{"compound": "Zr3AlC", "space_group": "Pm-3m", "method": "HSE", "cell volume [Å³]": 91.20, "number of atoms in the cell": 5}
{"compound": "WC-type tantalum nitride", "method": "GGA-PBEsol", "cell volume V (Z = 1) [Å³]": 21.31}
{"compound": "rhombohedral Gd2CCl", "space_group": "#166", "method": "SevenNet-l3i5 (machine-learned potential)", "unit cell volume (hexagonal axes, Z = 3) [Å³]": 244.9}
{"compound": "orthorhombic cesium indium oxide (Cs3InO3)", "space_group": "#64", "method": "HSE", "unit cell volume (56 atoms) [Å³]": 1403}
{"compound": "monoclinic strontium fluoroberyllate", "space_group": "#14", "method": "r2SCAN+rVV10", "unit cell volume [Å³]": 289.4, "number of atoms in the cell": 24}
{"compound": "monoclinic calcium bismuth sulfide (Ca6Bi2S9)", "space_group": "#15", "method": "r2SCAN+rVV10", "volume of the unit cell (Z = 4) [Å³]": 1657}
{"compound": "monoclinic Ag2GeTe3", "space_group": "#9", "method": "r2SCAN+rVV10", "cell volume [Å³]": 732.0, "number of atoms in the cell": 24}
{"compound": "tetragonal Co-Cd compound Co4Cd", "space_group": "#87", "method": "r²SCAN", "cell volume V [Å³]": 127.0, "number of formula units Z": 2}
{"compound": "Rb3Ca2VW2O12", "space_group": "C2/c", "method": "r²SCAN", "unit cell volume [Å³]": 1506, "number of atoms in the cell": 80}
{"compound": "orthorhombic silver", "space_group": "#63", "method": "EAM (force field)", "volume of the conventional unit cell (4 atoms) [Å³]": 72.97}
{"compound": "trigonal WZr2Hf3Si6C12", "space_group": "#157", "method": "r²SCAN", "conventional cell volume (Z = 1) [Å³]": 309.9}
{"compound": "ZnTe", "space_group": "R3m", "method": "Stillinger-Weber (force field)", "conventional cell volume (hexagonal axes) [Å³]": 511.1, "number of atoms in the cell": 18}
{"compound": "monoclinic C15H17N3O4S", "space_group": "#4", "method": "r2SCAN+rVV10", "volume of the conventional unit cell (80 atoms) [Å³]": 738.4, "volume per atom [Å³]": 9.230}
{"compound": "Sn2S3Te", "space_group": "C2/m", "method": "r2SCAN+D3(BJ)", "unit cell volume [Å³]": 615.5, "number of formula units Z": 4}
{"compound": "monoclinic Fe9Ge3O16", "space_group": "#5", "method": "r²SCAN", "unit-cell volume (Z = 2) [Å³]": 585.8, "volume per atom [Å³]": 10.46}
{"compound": "tetragonal lanthanum cobalt germanide (LaCo2Ge2)", "space_group": "#139", "method": "GGA-PBEsol", "conventional cell volume (Z = 2) [Å³]": 165.4}
{"compound": "rhombohedral nickel zinc titanium oxide (NiZnTi2O6)", "space_group": "#146", "method": "rigid-ion Morse (force field)", "cell volume V (hexagonal axes, Z = 3) [Å³]": 311.2}
{"compound": "ErPt2Si2", "space_group": "I4/mmm", "method": "r²SCAN", "unit cell volume (10 atoms) [Å³]": 168.7}
{"compound": "C15 Fe2La", "method": "r²SCAN", "unit cell volume (Z = 8) [Å³]": 431.0}
{"compound": "hexagonal Si3As3N", "space_group": "#176", "method": "r²SCAN", "volume of the unit cell (14 atoms) [Å³]": 284.1}
{"compound": "monoclinic TaZr2Se5Te", "space_group": "#8", "method": "HSE06+D3(BJ)", "unit cell volume (18 atoms) [Å³]": 417.1, "volume per atom [Å³]": 23.17}
{"compound": "tetragonal calcium indium nitride (CaInN)", "space_group": "#129", "method": "PET-OMAD-S (machine-learned potential)", "unit-cell volume (Z = 2) [Å³]": 107.6}
{"compound": "β-MgAgSb", "space_group": "#129", "method": "DFT-LDA", "volume of the unit cell (6 atoms) [Å³]": 124.6, "volume per atom [Å³]": 20.76}
{"compound": "monoclinic Cr-Mg-Al compound Cr3Mg4Al4", "space_group": "#8", "method": "r²SCAN", "unit cell volume [Å³]": 382.1, "number of atoms in the cell": 22}
{"compound": "trigonal sodium silver cadmium selenide (NaAgCdSe2)", "space_group": "#156", "method": "HSE", "cell volume V (5 atoms) [Å³]": 123.0}
{"compound": "monoclinic HfGeSiO6", "space_group": "#3", "method": "r²SCAN", "unit cell volume [Å³]": 161.3, "number of formula units Z": 1}
{"compound": "rhombohedral Rh-Pt-Cu compound Rh2Pt3Cu2", "space_group": "#160", "method": "PET-OMat-S (machine-learned potential)", "conventional cell volume (hexagonal axes, Z = 3) [Å³]": 299.1}
{"compound": "orthorhombic Pd-Au compound Pd2Au3", "space_group": "#63", "method": "r²SCAN", "unit cell volume (Z = 4) [Å³]": 329.8, "volume per atom [Å³]": 16.49}
{"compound": "orthorhombic MgCaAsBr", "space_group": "#25", "method": "MS2", "cell volume V (4 atoms) [Å³]": 130.7}
{"compound": "cubic silver cobalt oxide (AgCo2O4)", "space_group": "#227", "method": "r²SCAN", "unit-cell volume [Å³]": 574.6, "number of formula units Z": 8}
{"compound": "tetragonal zirconium titanium telluride (ZrTi4Te4)", "space_group": "#87", "method": "r²SCAN", "cell volume V [Å³]": 402.3, "number of formula units Z": 2}
{"compound": "trigonal titanium tantalum aluminum carbide (TiTaAlC)", "space_group": "#164", "method": "BEEF-vdW", "cell volume V (Z = 2) [Å³]": 113.6}